Calculated properties

Q: What does r2SCAN give for La1 Rh1 Sn2 in Cmcm, #63?
A: The avg. Bader vol. (La) is 23.3 Å^3, the avg. Bader vol. (Rh) is 22.1 Å^3 and the avg. Bader vol. (Sn) is 24.9 Å^3.

Q: What does r2SCAN give for Zn1 Zr8 in I4/mmm, #139?
A: The avg. Bader vol. (Zr) is 22.0 Å^3 and the avg. Bader vol. (Zn) is 23.5 Å^3.

Q: What does r2SCAN+U give for Mn1 Ni1 O6 Ta1 in P4_2nm, #102?
A: The avg. Bader vol. (Ni) is 7.6 Å^3, the avg. Bader vol. (Mn) is 6.7 Å^3, the avg. Bader vol. (Ta) is 8.9 Å^3 and the avg. Bader vol. (O) is 11.5 Å^3.

Q: What does r2SCAN+rVV10 give for C9H10N2S2 in P-1, #2?
A: The avg. Bader vol. (C) is 10.6 Å^3, the avg. Bader vol. (H) is 6.2 Å^3, the avg. Bader vol. (N) is 13.9 Å^3 and the avg. Bader vol. (S) is 28.3 Å^3.

Q: What does r2SCAN give for Si3 Ti4 V1 in I4/mcm, #140?
A: The avg. Bader vol. (Ti) is 11.0 Å^3, the avg. Bader vol. (V) is 11.7 Å^3 and the avg. Bader vol. (Si) is 20.5 Å^3.

Q: What does r2SCAN give for Al3 Au8 Zn2 in Cmmm, #65?
A: The avg. Bader vol. (Au) is 23.3 Å^3, the avg. Bader vol. (Zn) is 11.7 Å^3 and the avg. Bader vol. (Al) is 6.2 Å^3.

Task: estimate the r2SCAN result for N1 Ni2 W3 in P4_132, #213.
Answer: avg. Bader vol. (W) 13.7 Å^3, avg. Bader vol. (Ni) 11.8 Å^3 and avg. Bader vol. (N) 8.1 Å^3

Task: estimate the r2SCAN+rVV10 result for H1 Na1 Sb2 Sr3 in Immm, #71.
Answer: avg. Bader vol. (Na) 9.9 Å^3, avg. Bader vol. (Sr) 21.6 Å^3, avg. Bader vol. (Sb) 57.7 Å^3 and avg. Bader vol. (H) 14.6 Å^3

Task: estimate the r2SCAN+rVV10 result for Ce1 K2 Se3 in C2/m, #12.
Answer: avg. Bader vol. (K) 21.7 Å^3, avg. Bader vol. (Ce) 19.9 Å^3 and avg. Bader vol. (Se) 40.8 Å^3

Q: What does r2SCAN give for Cr1 Ir1 Mn1 V1 in F-43m, #216?
A: The avg. Bader vol. (V) is 9.9 Å^3, the avg. Bader vol. (Cr) is 11.9 Å^3, the avg. Bader vol. (Mn) is 10.8 Å^3 and the avg. Bader vol. (Ir) is 21.8 Å^3.

Q: What does r2SCAN give for Al1 Fe6 Si1 in Cmmm, #65?
A: The avg. Bader vol. (Fe) is 12.3 Å^3, the avg. Bader vol. (Al) is 7.3 Å^3 and the avg. Bader vol. (Si) is 13.8 Å^3.

Task: estimate the r2SCAN result for K2 Ni3 Se4 in Fddd, #70.
Answer: avg. Bader vol. (K) 22.0 Å^3, avg. Bader vol. (Ni) 15.0 Å^3 and avg. Bader vol. (Se) 30.3 Å^3

Task: estimate the r2SCAN result for Hf2 N4 Nb1 Sc1 in P2/m, #10.
Answer: avg. Bader vol. (Sc) 8.7 Å^3, avg. Bader vol. (Hf) 10.6 Å^3, avg. Bader vol. (Nb) 12.3 Å^3 and avg. Bader vol. (N) 12.1 Å^3

Q: What does r2SCAN+rVV10 give for C10H22Br2N2 in C2/c, #15?
A: The avg. Bader vol. (C) is 8.0 Å^3, the avg. Bader vol. (H) is 5.9 Å^3, the avg. Bader vol. (N) is 10.5 Å^3 and the avg. Bader vol. (Br) is 41.8 Å^3.

Task: estimate the r2SCAN result for HfZr2Au6 in C2/m.
Answer: avg. Bader vol. (Hf) 13.2 Å^3, avg. Bader vol. (Zr) 13.4 Å^3 and avg. Bader vol. (Au) 21.6 Å^3

Task: estimate the r2SCAN result for As4 Fe1 Ir1 in P2/m, #10.
Answer: avg. Bader vol. (Fe) 10.9 Å^3, avg. Bader vol. (Ir) 17.8 Å^3 and avg. Bader vol. (As) 17.5 Å^3

Task: estimate the r2SCAN result for CaLa5Ag6 in Cmmm.
Answer: avg. Bader vol. (Ca) 15.5 Å^3, avg. Bader vol. (La) 24.9 Å^3 and avg. Bader vol. (Ag) 31.3 Å^3

Task: estimate the r2SCAN result for Ni2Sn3 in P63/mmc.
Answer: avg. Bader vol. (Ni) 14.7 Å^3 and avg. Bader vol. (Sn) 21.3 Å^3

Task: estimate the r2SCAN+rVV10 result for Pd2 Rb1 Te3 in R-3m, #166.
Answer: avg. Bader vol. (Rb) 28.7 Å^3, avg. Bader vol. (Pd) 21.0 Å^3 and avg. Bader vol. (Te) 37.4 Å^3

Task: estimate the r2SCAN result for Se3 Zr2 in C2/m, #12.
Answer: avg. Bader vol. (Zr) 14.2 Å^3 and avg. Bader vol. (Se) 29.3 Å^3

Task: estimate the r2SCAN result for Co2CrS4 in Imma.
Answer: avg. Bader vol. (Co) 11.1 Å^3, avg. Bader vol. (Cr) 9.3 Å^3 and avg. Bader vol. (S) 20.6 Å^3

Q: What does r2SCAN give for Sn1 Ti2 W1 in P4/mmm, #123?
A: The avg. Bader vol. (Ti) is 10.9 Å^3, the avg. Bader vol. (W) is 22.9 Å^3 and the avg. Bader vol. (Sn) is 24.2 Å^3.

Q: What does r2SCAN give for Al2 Mg3 Y2 in Cmmm, #65?
A: The avg. Bader vol. (Y) is 19.3 Å^3, the avg. Bader vol. (Mg) is 23.9 Å^3 and the avg. Bader vol. (Al) is 28.4 Å^3.

Task: estimate the r2SCAN+rVV10 result for Cl3 La1 N1 in P-1, #2.
Answer: avg. Bader vol. (La) 20.7 Å^3, avg. Bader vol. (N) 17.6 Å^3 and avg. Bader vol. (Cl) 32.7 Å^3

Q: What does r2SCAN+rVV10 give for Pd1 Te6 V2 in C2/m, #12?
A: The avg. Bader vol. (Pd) is 20.3 Å^3, the avg. Bader vol. (V) is 11.1 Å^3 and the avg. Bader vol. (Te) is 31.1 Å^3.

Task: estimate the r2SCAN+rVV10 result for Se1 Sn1 Te1 in Pmn2_1, #31.
Answer: avg. Bader vol. (Sn) 18.8 Å^3, avg. Bader vol. (Te) 36.8 Å^3 and avg. Bader vol. (Se) 32.8 Å^3

Q: What does r2SCAN+rVV10 give for C22H28MnN6O10S2 in P-1, #2?
A: The avg. Bader vol. (N) is 14.5 Å^3, the avg. Bader vol. (H) is 4.2 Å^3, the avg. Bader vol. (Mn) is 10.3 Å^3, the avg. Bader vol. (C) is 8.9 Å^3, the avg. Bader vol. (O) is 18.0 Å^3 and the avg. Bader vol. (S) is 26.5 Å^3.

Task: estimate the r2SCAN result for Bi2 Li3 Se6 Y1 in C2/m, #12.
Answer: avg. Bader vol. (Li) 4.2 Å^3, avg. Bader vol. (Y) 15.3 Å^3, avg. Bader vol. (Bi) 22.9 Å^3 and avg. Bader vol. (Se) 35.8 Å^3

Q: What does r2SCAN+U give for Gd1 Ni7 O12 in Im-3, #204?
A: The avg. Bader vol. (Gd) is 13.0 Å^3, the avg. Bader vol. (Ni) is 7.7 Å^3 and the avg. Bader vol. (O) is 10.0 Å^3.

Task: estimate the r2SCAN result for FeNi in P-6m2.
Answer: avg. Bader vol. (Fe) 10.8 Å^3 and avg. Bader vol. (Ni) 11.4 Å^3

Task: estimate the r2SCAN result for Ga1 Rh1 Sr1 Zn1 in R3m, #160.
Answer: avg. Bader vol. (Sr) 21.6 Å^3, avg. Bader vol. (Rh) 26.8 Å^3, avg. Bader vol. (Zn) 20.5 Å^3 and avg. Bader vol. (Ga) 20.1 Å^3

Q: What does r2SCAN give for Suzuki-type Li6MgBr8 in Fm-3m, #225?
A: The avg. Bader vol. (Li) is 3.9 Å^3, the avg. Bader vol. (Mg) is 5.8 Å^3 and the avg. Bader vol. (Br) is 37.6 Å^3.